{"formula": "CaPt4Si2", "sg": "P42/mnm, tetragonal", "xc": "r²SCAN", "total spin moment per formula unit [μB]": 0.00}
{"formula": "AuFeOS", "sg": "R3m, rhombohedral", "xc": "r²SCAN", "remark": "another spin order may be lower", "net magnetic moment [μB/formula unit]": 2.18}